Calculated properties

## WO3 glass, Sb_{W} center, mean across sites
HSE06 results
remark: this method failed its lab check; a learned potential made the glass
effective electron–electron correlation energy U (charge state -2): -1.44 eV

## AlB3C3 in R-3c
r²SCAN results
shear elastic modulus: 123 GPa
tensile modulus: 303 GPa

## Pb4SeBr6 in Imm2, electrons
HSE06 + SOC results
thermopower at 300 K for a doping level of 1e+18 cm⁻³: -438 uV/K
thermopower at 300 K for a doping level of 1e+19 cm⁻³: -251 uV/K
thermopower at 300 K for a doping level of 1e+20 cm⁻³: -117 uV/K
thermopower at 300 K for a doping level of 1e+21 cm⁻³: -29 uV/K

## indium-antimony-selenium glass (15 at.% In, 5 at.% Sb and 80 at.% Se)
r2SCAN with HSE06's shift results
remark: a learned potential made the glass
refractive index (1550 nm): 2.974

## Sc2TiN3 in Cmcm
HSE12s results
calculated VBM–CBM gap: 0.00 eV

## fergusonite YNbO4, holes
r2SCAN + SOC results
maximum S²σ/τ at 300 K: 9.9 ×10¹⁰ W/(m K² s)
maximum S²σ/τ at 600 K: 24 ×10¹⁰ W/(m K² s)
maximum S²σ/τ at 900 K: 31 ×10¹⁰ W/(m K² s)

## Tc6PdPt in P-6m2
r²SCAN results
real part of the dielectric constant at a wavelength of 633 nm: 13
ε2 at 633 nm: 49

## Sn2P2Se6 in P2_1/c, (010) surface plane, Se-terminated, with half a plane of Se and Sn beneath, from the bulk band edges
r2SCAN+rVV10 results
surface electron affinity χ: 4.23 eV

## In-Sn-Ga-Zn-O glass (cation ratio In:Sn:Ga:Zn = 55:29:9:7)
r2SCAN with HSE06's shift results
remark: a learned potential made the glass
refractive index (633 nm): 2.107

## TaCoRuRh in Pmmm
r²SCAN results
minimum Co–Ru interatomic distance: 2.66 Å
minimum Ta–Rh interatomic distance: 2.66 Å

## Na3MnSc3Se8 in R-3m
r²SCAN results
magnitude of CQ(Mn): 4.55 MHz
highest nuclear quadrupole resonance frequency of manganese: 1.37 MHz
EFG tensor eigenvalue Vzz for Sc: 0.79 ×10²¹ V/m²
Sc quadrupolar asymmetry parameter ηQ: 0.07
magnitude of CQ(Sc): 4.22 MHz
highest nuclear quadrupole resonance frequency of scandium: 0.905 MHz

## GaTiSbO6 in P4_2nm
r²SCAN results
K0: 221 GPa

## AlSe in R3m
PBEsol on HSE06 bands + SOC results
spherically averaged electron mobility μn (300 K): 126.6 cm²/(V s)
μe,ab (300 K): 133.4 cm²/(V s)
μe,∥c (300 K): 113.0 cm²/(V s)
Tr(μh)/3 at T = 300 K: 55.29 cm²/(V s)
in-plane (ab) hole mobility at 300 K: 13.29 cm²/(V s)
out-of-plane (c-axis) hole mobility at 300 K: 139.3 cm²/(V s)

## Cs3Cu2NpCl9 in P-3m1
r2SCAN+U+rVV10 results
formation energy relative to the convex hull: 39 meV/atom
volumetric mass density: 4.27 g/cm^3
formation energy with SOC: -1.864 eV/atom

## YPS4 in I41/acd
r2SCAN shifted to the HSE06 gap results
refractive index perpendicular to the c axis at 589 nm: 2.45
refractive index along the c axis at 589 nm: 2.50

## Sc2Zr3N4 in C2/m
r²SCAN results
K0: 194 GPa